ZnSiAsP in I212121, orthorhombic, Nd(Zn) by r2SCAN with HSE06 band edges → number of unpaired non-4f electrons (q = +1) 0.00, number of unpaired non-4f electrons (q = 0) 1, number of unpaired non-4f electrons (q = -1) 0.00
Ag2Mo2O7 in P-1, Er substituting for Ag, on the 2i (0.23, 0.73, 0.54) site by r2SCAN with HSE06 band edges (remark: further charges may be stable) → number of unpaired non-4f electrons (q = +2) 0.00, number of unpaired non-4f electrons (q = +1) 1
samarium(III) iodate (Sm(IO3)3) in P21/c, monoclinic, Ca(Sm) by r2SCAN with HSE06 band edges → number of unpaired non-4f electrons (q = +1) 0.00, number of unpaired non-4f electrons (q = 0) 1, number of unpaired non-4f electrons (q = -1) 0.00
PbAs2O6 in P-31m, Pr on Pb's site by r2SCAN with HSE06 band edges → number of unpaired non-4f electrons (q = +1) 0.00, number of unpaired non-4f electrons (q = 0) 1, number of unpaired non-4f electrons (q = -1) 0.00